Computed values

## AcCe2O8U (Pmmm, no. 47)
r2SCAN+U shifted to the HSE06 gap results
theoretical energy difference ΔE (absorption onset minus band gap): 0.12 eV
energy at which direct absorption first reaches 10 per micrometre: 2.43 eV
α at 589 nm (direct transitions only): 0.00 per μm
ideal solar cell efficiency for a 0.5 μm thick absorber with direct absorption only: 12.1 %

## Ag2Ba (P6/mmm, no. 191)
r2SCAN results
position of the strongest Raman peak: 126 cm^-1

## Cl8CuK2U (P2/m, no. 10)
r2SCAN+U results
electric field gradient (EFG) Vzz at potassium nuclei: 1.13 ×10²¹ V/m²
K-site field-gradient asymmetry parameter: 0.09
absolute value of the nuclear quadrupole coupling constant of potassium: 1.65 MHz
highest nuclear quadrupole resonance frequency of potassium: 0.824 MHz
electric field gradient (EFG) Vzz at copper nuclei: -4.93 ×10²¹ V/m²
Cu-site field-gradient asymmetry parameter: 0.03

## Al6LaY (P-6m2, no. 187)
r2SCAN results
shear modulus of elasticity: 43.8 GPa
Young's modulus of elasticity: 108 GPa
Poisson coefficient: 0.24
volumetric mass density: 3.85 g/cm³
bulk modulus B: 67.9 GPa
AU: 1.1

## α-W(110)/Ca3SnO(110)
r2SCAN+rVV10 results
remark: this method failed a lab check: work of separation
work of separation W_sep: 1.53 J/m2

## Al2Si2Sr3 (Immm, no. 71)
r2SCAN results
electron-phonon resistivity at 300 K: 56.0 micro-ohm cm

## Ca2Ge7O16 (P-4b2, no. 117), germanium-site vacancy, 2d site at (0, 0.5, 0.5)
r2SCAN with HSE06 band edges results
remark: further charges may be stable
ZPL of the conduction-band-to-defect transition (initial charge state +1): 3.47 eV
Franck–Condon shift for electron capture at charge +1: 1.02 eV
mean phonon energy Eph for capture of an electron by the +1 charge state: 96 meV
Huang–Rhys factor S (lower bound, electron capture, q = +1): 10.7
classical activation energy for non-radiative electron capture by a centre of charge +1: 1.47 eV
photoluminescence peak energy for radiative recombination of a conduction-band electron with the defect in charge state +1: 2.45 eV

## C10H12CoN2O8S2 (C2/c)
r2SCAN+rVV10 shifted to the HSE06 gap results
energy at which direct absorption first reaches 1 per micrometre: 4.14 eV
theoretical energy difference ΔE (absorption onset minus band gap): 0.01 eV
energy at which direct absorption first reaches 10 per micrometre: 6.90 eV
α at 589 nm (direct transitions only): 0.00 per μm
ideal solar cell efficiency for a 0.5 μm thick absorber with direct absorption only: 0.0 %